Calculated properties

Calculations on ZrIrCu [Cmcm, No. 63] with TM yield a cell volume V (Z = 4) of 193.7 Å³.

With PBEsol, we obtain for Cs3P2BrCl8 [C2/m] a cell volume V (Z = 2) of 824.8 Å³ and a volume per atom of 29.46 Å³.

With PET-MAD-S 1.6 (machine-learned potential), we obtain for ZrSiC2 [P63mc, No. 186] a cell volume V of 107.3 Å³ and a number of atoms in the cell of 8.

Calculations on CuPS [Pnma, No. 62] with r²SCAN yield a cell volume V of 207.6 Å³ and a number of atoms in the cell of 12.

Calculations on In5AlAs6 [Cm, No. 8] with PET-OMat-S (machine-learned potential) yield a cell volume V (Z = 2) of 685.0 Å³ and a volume per atom of 28.54 Å³.

With LDA, we obtain for HfSnSO [P3m1, No. 156] a cell volume V of 69.94 Å³, a number of formula units Z of 1 and a volume per atom of 17.49 Å³.

With r²SCAN, we obtain for Ba2TaIrO6 [P4/mmm, No. 123] a cell volume V (Z = 1) of 135.6 Å³.

With r²SCAN, we obtain for fluorite ceria a cell volume V of 160.5 Å³, a number of atoms in the cell of 12 and a volume per atom of 13.38 Å³.

With r2SCAN+rVV10, we obtain for FeB-type lanthanum monosilicide [Pnma, No. 62] a cell volume V (Z = 4) of 205.0 Å³.

Calculations on Nb4Cr2IrRh [P4/mmm, No. 123] with SevenNet-l3i5 (machine-learned potential) yield a cell volume V of 126.4 Å³, a number of formula units Z of 1 and a volume per atom of 15.80 Å³.

With LDA, we obtain for YZn3PAs2 [P-6m2, No. 187] a cell volume V of 171.8 Å³ and a number of formula units Z of 1.

Calculations on YZrBi [I4/mmm] with PBEsol yield a cell volume V (Z = 4) of 306.4 Å³ and a volume per atom of 25.54 Å³.